Compound & Symmetry & System & Theory & Density of states within about 0.2 eV of the Fermi level [states/eV per atom] & Spin polarisation near the Fermi level [%] & Largest spin moment on one atom [μB] \\
\hline
Fe$_3$Mn(0001) surface & P6$_3$/mmc & slab thickness = 3.9 Å & HSE06 & 0.429 & -47.77 & 4.174 \\